DFT results

Rb<sub>3</sub>SrCr<sub>2</sub>Cl<sub>9</sub> (space group No. 164) was studied in r²SCAN+U+rVV10, where its magnetisation equals 0.23 T and its spin polarisation at Fermi level equals 100 %.
LiRuF<sub>6</sub> (space group No. 148) was studied in r²SCAN, where its electron mass (in the ab plane) equals 22 m_e and its electron mass (along c) equals 14 m_e.
C<sub>17</sub>H<sub>16</sub>O<sub>3</sub>S (space group No. 2) was studied in r²SCAN+rVV10, where its electrons per atom (filled shells, S 3p) equals 1.7 and its band centre from the valence band top (filled shells, S 3p) equals -7.71 eV.
The (11-20) surface plane of MgPb<sub>3</sub>SnS<sub>5</sub> (space group No. 160) (8.1-Å-thick slab) was studied in PBEsol (remark: doubtful: the cells may differ in a second way, such as a distortion that only some of them made, so their differences needn't come from the stated change), where its surface ionization energy equals 4.64 eV.
V<sub>4</sub>GaC<sub>2</sub>Sb (space group No. 187) was studied in r²SCAN, where its nearest neighbours (V–C) equals 2.04 Å, its nearest neighbours (V–Ga) equals 2.70 Å and its nearest neighbours (V–Sb) equals 2.81 Å.
Sr<sub>2</sub>LaAu (space group No. 99) was studied in r²SCAN, where its field gradient's asymmetry (La) equals 0.00.
Au2Al3Pb (space group P-3m1) was studied in r²SCAN, where its bulk modulus equals 68 GPa.
Ga<sub>2</sub>GeSe (space group No. 122) was studied in r²SCAN+rVV10, where its lattice thermal conductivity in its best direction at 300 K by the Boltzmann equation in r2SCAN equals 10.75 W/(m K).